First-principles data

Formula	Symmetry	Functional	Result
ScSbTe$_{3}$	Pnma, orthorhombic	r2SCAN+rVV10	wavenumber of the lowest optical phonon at the Γ point 22 1/cm; highest phonon frequency at Γ with the non-analytical term correction 257 1/cm; mean polar phonon frequency 43 1/cm
K$_{2}$CuTaSe$_{4}$	Fddd, orthorhombic	r2SCAN+rVV10	wavenumber of the lowest optical phonon at the Γ point 21 1/cm; highest phonon frequency at Γ with the non-analytical term correction 298 1/cm; polar coupling factor 1/ε(∞) − 1/ε(0) 0.0818